Simulation summary

At the PBE+U level, TaNb2VO10 [Pm] shows a cell volume (Z = 1) of 193.4 Å³ and a volume per atom of 13.81 Å³.
At the MACE-MPA-0 (machine-learned potential) level, orthorhombic barium indium oxide [#46] shows a unit-cell volume (36 atoms) of 640.5 Å³ and a volume per atom of 17.79 Å³.
At the PBEsol level, rhombohedral In2Al5P3Bi4 [#160] shows a conventional cell volume (hexagonal axes) of 1180 Å³ and a number of atoms in the cell of 42.
According to r2SCAN+rVV10, rhombohedral InGaAsP [#160] has a conventional cell volume (hexagonal axes) of 288.1 Å³, a number of formula units Z of 3 and a volume per atom of 24.01 Å³.